HgCuAgSiSe4 [I-4] by HSEsol → unit cell volume (16 atoms) 374.1 Å³
InAg2Au [F222] by vdW-DF-cx → cell volume V 287.3 Å³, number of atoms in the cell 16
Pt5CdP [P4/mmm] by r²SCAN+D3(BJ)-ATM → unit cell volume 109.1 Å³, number of formula units Z 1
Zn4CdSSe4 [I-4m2] by PET-OMat-S (machine-learned potential) → cell volume (20 atoms) 481.0 Å³
GeSiO4 [Cmmm] by SevenNet-l3i5+D3(BJ) (machine-learned potential) → unit cell volume (12 atoms) 103.6 Å³
CaC2-type KO2 by HSE06+D3 → cell volume V 100.2 Å³, number of formula units Z 2
AgBr [Fm-3m] by LDA → cell volume 174.4 Å³, number of atoms in the cell 8, volume per atom 21.80 Å³
Pb2SSe [R-3m] by PBE → unit cell volume (hexagonal axes) 341.3 Å³, number of atoms in the cell 12, volume per atom 28.44 Å³
CdCaSr4 [P4/mmm] by PBEsol → volume of the conventional unit cell 258.7 Å³, number of atoms in the cell 6
Sn2Mn6YGe4 [P-6m2] by TPSS → conventional cell volume (13 atoms) 196.9 Å³
MnNi18O20 [I4/mmm] by r²SCAN+U → cell volume 1457 Å³, number of formula units Z 4
Ni2La2As [Cmcm] by r²SCAN+rVV10 → cell volume 433.2 Å³, number of atoms in the cell 20
PtScP [Pnma] by r²SCAN+rVV10 → volume of the unit cell 187.6 Å³, number of atoms in the cell 12
KScTe2 [P-42_1m] by r²SCAN → conventional cell volume 275.6 Å³, number of formula units Z 2, volume per atom 34.45 Å³
NaNbN2 [R32] by r²SCAN → conventional cell volume (hexagonal axes, Z = 9) 669.6 Å³
NiMg6NaO8 [I4/mmm] by r²SCAN+U → conventional cell volume (32 atoms) 300.2 Å³, volume per atom 9.380 Å³
Mn2SrTe3 [P-3m1] by optB88-vdW (remark: not the ground state) → volume of the unit cell (6 atoms) 173.3 Å³
Ti2Ge [P4/nmm] by HSE06 → unit-cell volume (6 atoms) 96.67 Å³
Re8ZrHf3 [P3m1] by r²SCAN → unit cell volume 205.4 Å³, number of formula units Z 1
UAg2Cs3Br9 [P-3m1] by r²SCAN+U → cell volume V 548.7 Å³, number of formula units Z 1, volume per atom 36.58 Å³
UIr2Si2 [P4/nmm] by r²SCAN (remark: not the ground state; doubtful: the cell isn't fully relaxed) → volume of the unit cell (10 atoms) 167.8 Å³
Hf2Zn2S5O [P1] by PBEsol → unit-cell volume 189.0 Å³, number of formula units Z 1
Pt2Sm5O12 [C2/m] by r²SCAN → unit cell volume (Z = 2) 536.6 Å³
PbZn3Se2Te2 [R3m] by PBE → unit-cell volume (hexagonal axes) 761.7 Å³, number of atoms in the cell 24